DFT results

formula  symmetry  case  functional  remark  m$_{e}$* [mₑ]
Na$_{2}$SnTeO$_{6}$  No. 163  -  r2SCAN  -  0.44
LiCdWF8  I-4  -  r²SCAN+U  -  7.20
Cs$_{3}$SO$_{4}$Br  No. 215  -  PBEsol  -  0.46
Ag$_{2}$In$_{2}$GeSe$_{6}$  No. 9  -  r²SCAN+rVV10  -  0.19
C$_{15}$H$_{11}$Cl$_{2}$NO$_{4}$  No. 2  -  r²SCAN+rVV10  -  22.00
Rb$_{2}$HgV$_{2}$O$_{7}$  No. 166  -  r2SCAN  -  2.00
GeP$_{7}$  No. 14  -  r2SCAN  -  0.73
RbGaPH  No. 156  -  PBEsol  -  0.14
LiMg4V3O12  I-42d  -  r2SCAN  -  12.00
DyCdInCl$_{6}$  No. 163  -  r²SCAN+rVV10  -  0.74
ScInN$_{2}$  No. 129  -  r2SCAN  -  0.35
CaAcReO6  P312  -  r2SCAN  -  1.70
Rb$_{3}$KCu$_{2}$Sb$_{2}$  No. 6  -  PBEsol  doubtful: the cells may differ in a second way, such as a distortion that only some of them made, so their differences needn't come from the stated change  0.45
NaSr$_{2}$LaTi$_{4}$O$_{12}$  No. 111  -  r2SCAN  -  0.80
K$_{3}$NaAg$_{2}$Te$_{3}$  No. 38  -  HSE06  -  0.13
Fr$_{2}$PCl$_{7}$  No. 225  -  r²SCAN+rVV10  -  0.46
rhombohedral perovskite potassium niobate  -  -  PBEsol  doubtful: two programs disagree under PBEsol  0.65
BiCuP$_{2}$Se$_{6}$  No. 163  -  r²SCAN+rVV10  -  0.22
GeAs$_{2}$O$_{7}$  No. 2  -  r²SCAN+rVV10  -  0.45
Hg$_{2}$In$_{2}$PaI$_{6}$  No. 12  -  r²SCAN+rVV10  -  19.00
C$_{6}$H$_{8}$Li$_{2}$O$_{10}$S$_{2}$  No. 2  -  r²SCAN+rVV10  -  27.00
Li$_{3}$AtBr$_{2}$  No. 9  -  r²SCAN+rVV10  -  0.35
BaYF5  C2/c  -  r2SCAN  -  0.64
Cs$_{3}$GaO$_{3}$  No. 12  -  r2SCAN  -  0.43
C$_{5}$FeO$_{5}$  No. 15  at 6 gigapascals  r²SCAN+D3(BJ)  doubtful: two programs disagree under rVV10  3.59
Ca4P2BrI  R-3m  -  r2SCAN  -  0.47
TbOAt  No. 129  -  r²SCAN+rVV10  -  1.50
Tl$_{5}$In$_{3}$Zr$_{2}$Te$_{8}$  No. 1  -  r2SCAN  -  0.47
C$_{7}$H$_{6}$N$_{4}$Te  No. 2  -  LDA  -  3.75
BaHf(BO3)2  R-3c  -  r2SCAN  -  1.20
B8P6SbAs  Amm2  -  r2SCAN  -  0.30
Ba$_{4}$Te$_{3}$O  No. 221  -  PBEsol  -  0.36